GAM run on trigonal Cu2YLaO4 (P-3m1) finished: conventional cell volume (Z = 1) = 139.7 Å³, volume per atom = 17.46 Å³
SevenNet-0 (machine-learned potential) run on cubic TaPbO3 (Pm-3m) finished: conventional cell volume (Z = 1) = 68.48 Å³, volume per atom = 13.70 Å³
DFT-r2SCAN run on orthorhombic PdW3Ta4 (Pmmm) finished: unit-cell volume (Z = 1) = 133.8 Å³
DFT-r2SCAN run on Rb3AgNp2O9 (P-3m1) finished: unit cell volume = 243.3 Å³, number of atoms in the cell = 15
DFT-r2SCAN run on hexagonal PbPt2Si2 (P63/mmc) finished: unit cell volume (10 atoms) = 186.4 Å³
HSE06+D3 run on In2TiF6 (P-3m1) finished: volume of the conventional unit cell (9 atoms) = 160.3 Å³, volume per atom = 17.81 Å³
DFT-r2SCAN run on VNiB (Pnma) finished: unit cell volume = 112.9 Å³, number of formula units Z = 4
DFT-r2SCAN run on cubic InRhTaLi (F-43m) finished: unit cell volume = 250.2 Å³, number of formula units Z = 4
DFT-r2SCAN run on orthorhombic RuMoHf (Pmma) finished: volume of the conventional unit cell = 197.4 Å³, number of atoms in the cell = 12
r2SCAN+rVV10 run on SnSe2 (R-3m) finished: cell volume V (hexagonal axes) = 240.8 Å³, number of formula units Z = 3
DFT-r2SCAN run on rhombohedral PbCaS2 (R-3m) finished: volume of the unit cell (hexagonal axes, 12 atoms) = 300.7 Å³, volume per atom = 25.06 Å³
DFT-PBEsol run on trigonal Al4ScBN6 (P3m1) finished: unit cell volume (Z = 1) = 124.1 Å³, volume per atom = 10.35 Å³